{"formula": "crystalline ScVN2/Al2O3, with 2 interfacial O atoms per nm²", "xc": "r2SCAN meta-GGA", "remark": "a learned potential made the glass; this method failed its lab check", "EWF [eV]": 4.269}
{"formula": "NiP2TeO9", "sg": "Pnma", "xc": "r²SCAN+U shifted to the HSE06 gap", "energy at which direct absorption first reaches 1 per micrometre [eV]": 3.40, "calculated excess of the optical onset over the energy gap [eV]": 0.19, "energy at which direct absorption first reaches 10 per micrometre [eV]": 5.49, "direct contribution to the absorption coefficient at 589 nm [per μm]": 0.00, "ideal solar cell efficiency for a 0.5 μm thick absorber with direct absorption only [%]": 1.4}
{"formula": "RhPtGa3", "sg": "Immm, orthorhombic", "xc": "r2SCAN meta-GGA", "4p-projected electron count per Ga site in the occupied bands": 2.0, "occupied Ga 4p band centre relative to EF [eV]": -4.16}
{"formula": "Mg2AgGa3", "sg": "Pmm2, orthorhombic", "xc": "r2SCAN meta-GGA", "electronic DOS at the Fermi energy [per eV per atom]": 0.31}
{"formula": "Cd4S3Te(11-20) slab", "sg": "R3m, rhombohedral", "case": "slab thickness = 6.3 Å", "xc": "MACE-MPA-0 (machine-learned potential)", "γ_surf [J/m2]": 0.27}
{"formula": "sodium tetrachlorocobaltate(II)", "sg": "Pnma, orthorhombic", "xc": "r²SCAN+U", "convex hull distance ΔE_hull [meV atom⁻¹]": 6, "density [g/cm3]": 2.33}
{"formula": "Co4NiAl5", "sg": "P4/mmm", "xc": "r2SCAN meta-GGA", "3d-projected electron count per Co site in the occupied bands": 8.1, "occupied Co 3d band centre relative to EF [eV]": -1.98, "3d-projected electron count per Ni site in the occupied bands": 9.0, "occupied Ni 3d band centre relative to EF [eV]": -2.54, "3p-projected electron count per Al site in the occupied bands": 2.3, "occupied Al 3p band centre relative to EF [eV]": -4.43}
{"formula": "Ge2As2S7", "sg": "Pc, monoclinic", "xc": "r2SCAN meta-GGA", "formation energy [eV/atom]": -0.26}
{"formula": "hcp Co", "sg": "P63/mmc", "measured": "shear modulus 76.3 GPa, Young's modulus 210 GPa (α (hcp)), Poisson's ratio 0.32 (α (hexagonal)), C11 307 GPa (hcp), C12 165 GPa (single crystal, 298 K), C13 103 GPa (hcp)", "xc": "optB88-vdW", "isotropic modulus of rigidity [GPa]": 105, "Young's modulus of a randomly oriented polycrystal [GPa]": 272, "effective isotropic Poisson ratio": 0.295, "elastic stiffness coefficient c11 [GPa]": 369, "elastic stiffness coefficient c12 [GPa]": 174, "elastic stiffness coefficient c13 [GPa]": 123}
{"formula": "ScBi4SbTe9", "sg": "Cm", "case": "sheet, 1 layer", "xc": "SevenNet-l3i5+D3(BJ) (machine-learned potential)", "cleavage energy Ecl [J/m2]": 0.44}
{"formula": "HfTaMoO6", "sg": "P-31c, trigonal", "case": "T/K = 300", "xc": "r²SCAN+U", "lattice contribution to the thermal conductivity [W/(m K)]": 12, "lattice thermal conductivity κl in the absence of isotopic disorder [W/(m K)]": 12, "κ_lat (grain size 100 nm) [W/(m K)]": 6.1, "phonon thermal diffusivity [mm²/s]": 4.4, "isochoric heat capacity per unit volume [MJ/(m³ K)]": 2.60, "heat-capacity-weighted anharmonic phonon linewidth as a percentage of frequency": 1.8}
{"formula": "NdNiGa", "sg": "Pnma, orthorhombic", "xc": "r2SCAN meta-GGA", "product of resistivity and electron mean free path along the least favourable axis [×10⁻¹⁶ Ω m²]": 22.7}
{"formula": "U2Zr7C5N4", "sg": "Immm, orthorhombic", "xc": "r2SCAN meta-GGA", "shear elastic modulus [GPa]": 147, "modulus of elasticity [GPa]": 364}
{"formula": "AgInTe2", "sg": "I-42d", "measured": "density 6.12 g/cm³ (chalcopyrite, X-ray), cohesive energy 2.68 eV per atom (heat of atomization)", "xc": "r²SCAN+rVV10", "density [g/cm3]": 5.93, "energy relative to the most stable decomposition products [meV atom⁻¹]": -20, "atomization energy per atom [eV/atom]": 3.03}
{"formula": "MgZnS2", "sg": "P-4m2", "case": "Zn vacancy, in the growth that favours it most", "xc": "r²SCAN with HSE06 band edges", "remark": "further charges may be stable", "formation energy with the Fermi level at midgap [eV]": 1.85}
{"formula": "Sr2TeS", "sg": "R-3m", "case": "holes", "xc": "HSE06 + spin-orbit coupling", "S (300 K, doping 1e+18 cm⁻³) [μV K⁻¹]": 405, "S (300 K, doping 1e+19 cm⁻³) [μV K⁻¹]": 216, "S (300 K, doping 1e+20 cm⁻³) [μV K⁻¹]": 78, "S (300 K, doping 1e+21 cm⁻³) [μV K⁻¹]": 30}